{"compound": "Al3 Hf3 Ir2 Rh1", "space_group": "P-62m, #189", "method": "r²SCAN", "average imaginary part of the interband relative permittivity (800–2500 nm)": 27}
{"compound": "As4 Hf1 Sr2 Y1", "space_group": "P2/m, #10", "method": "r²SCAN+rVV10", "average imaginary part of the interband relative permittivity (800–2500 nm)": 12}
{"compound": "Pt3 Rh1", "space_group": "P4/mmm, #123", "method": "r²SCAN", "average imaginary part of the interband relative permittivity (800–2500 nm)": 73}
{"compound": "La2 Mg1 Rh2", "space_group": "Immm, #71", "method": "r²SCAN", "average imaginary part of the interband relative permittivity (800–2500 nm)": 27}